DFT results

HgTa3Te6 in P-3m1, #164 | r2SCAN+rVV10 | net spin moment 0.00 Bohr magnetons per atom
NaIrS2 in R-3m, #166 | r2SCAN+rVV10 | net spin moment 0.00 Bohr magnetons per atom
Sb3O4F in P2/c, #13 | r2SCAN+rVV10 | net spin moment 0.00 Bohr magnetons per atom
MnPa2O6 in Immm, #71 | r2SCAN+U | net spin moment 0.00 Bohr magnetons per atom
Mg3As2Cl12 in Cm, #8 | r2SCAN+rVV10 | net spin moment 0.00 Bohr magnetons per atom
PbF4 in I4/mmm, #139 | r2SCANh | net spin moment 0.00 Bohr magnetons per atom
Cu2SiTe3 in C2 | r2SCAN | net spin moment 0.00 Bohr magnetons per atom
YIr3BeSi in P-6m2, #187 | r2SCAN | net spin moment 0.00 Bohr magnetons per atom
BaTiFeAs2 in P4_2/mmc, #131 | r2SCAN | net spin moment 0.40 Bohr magnetons per atom
Ca3In2Te4 in P-3m1, #164 | r2SCAN | net spin moment 0.00 Bohr magnetons per atom
Li2MnAlN4 in Pc, #7 | r2SCAN | net spin moment 0.00 Bohr magnetons per atom
Sm4O4BrCl3 in P4mm, #99 | PBE (remark: 4f moments left out) | net spin moment 0.00 Bohr magnetons per atom
HfClF3 in P2_1/m, #11 | rev-vdW-DF2 | net spin moment 0.00 Bohr magnetons per atom
La2CoO4 in I4/mmm, #139 | PBE+U | net spin moment 0.00 Bohr magnetons per atom
BaTi3S6 in R-3, #148 | LDA | net spin moment 0.00 Bohr magnetons per atom
SrCa6MgPd2 in Fm-3m, #225 | PBEsol | net spin moment 0.00 Bohr magnetons per atom